Computed values

Compound  Space group  System  Method  Remark  Result
CaLi₄P₂  R3̄m  -  DFT-PBEsol  -  elastic stiffness coefficient c13 13.38 GPa; elastic stiffness coefficient c33 95.30 GPa; elastic stiffness coefficient c44 32.81 GPa; ν (Hill average) 0.165; vL (polycrystal) 7.257 km/s; polycrystalline shear wave velocity 4.597 km/s
NbMo₃S₂Se₆  P3m1  -  rVV10  -  frequency of the lowest Γ-point optical mode (negative values denote imaginary frequencies) 15.31 cm^-1
InGaAl₂N₄  I4̄  (001) plane strained biaxially by +1.5%  DFT-PBEsol  -  strain energy 3.439 meV/atom; mean biaxial stress (tension positive) 3.239 GPa
CdHg₂STe₂(100) surface  Cmc2₁  13.3-Å-thick slab  DFT-PBEsol  -  calculated lowest direct bandgap 0.825 eV
Li₂YReN₄  C2  -  DFT-HSE06  -  calculated band gap Eg 3.4 eV
Ca₄MgSi₂N₆  Fddd  phosphorus replacing silicon, Δμ at the growth limit of lowest defect ΔHf  r²SCAN with HSE06 band edges  further charges may be stable  formation energy at the VBM for charge state +1 -1.50 eV; formation energy at the VBM for charge state -1 4.44 eV
half-Heusler ZrCoBi  -  vacant zirconium site  r²SCAN with HSE06 band edges  further charges may be stable  number of unpaired spins in charge state 0 2; number of unpaired spins in charge state -1 3; number of unpaired spins in charge state -3 1; number of unpaired spins in charge state -4 0.00
C₁₉H₁₄O₄  P1̄  -  r²SCAN+rVV10  -  cell volume per atom 9 Å3/atom
Cr₂TiS₄  Cm  -  DFT-HSE06  -  calculated band gap Eg 0.6 eV
TaPtGe  Pnma  -  DFT-r2SCAN  -  nearest-neighbour Pt–Ge distance 2.42 Å; nearest-neighbour Ta–Ge distance 2.72 Å
GaBF₄  I4̄2m  -  DFT-r2SCAN  -  basal-plane hole effective mass 4.4 m0; m*h,∥c 2.1 m0
Rh4GaSi3  R3  -  DFT-r2SCAN  -  occupation n_4d per Rh atom 8.4; normalized first moment of the occupied Rh 4d projected density of states about EF -3.25 eV; occupation n_4s per Ga atom 1.1; normalized first moment of the occupied Ga 4s projected density of states about EF -7.63 eV; occupation n_4p per Ga atom 2.1; normalized first moment of the occupied Ga 4p projected density of states about EF -4.66 eV
Y3Cu2Ga9  C2/m  Sn substituting for Ga (6-fold site), 1 in 18  r²SCAN+D3(BJ)-ATM  -  ΔE_sub 0.5 eV
Bi₂SnS₄  C2/m  -  r²SCAN+rVV10  -  electron effective mass for density of states calculations 0.55 m0; Nc at 300 K 1e+19 cm⁻³; energy offset of the second conduction band from the first 0.97 eV; effective mass of a hole (m*h) 0.36 m0; density-of-states mass md* for holes 1.0 m0; NV (300 K) 2.6e+19 cm⁻³
C₁₅H₁₁ClO₂  P2₁  -  DFT-HSE06  -  calculated band gap Eg 4.9 eV
NiCu47Sn16  Cm  -  DFT-r2SCAN  -  magnetic moment 0.0 μB per atom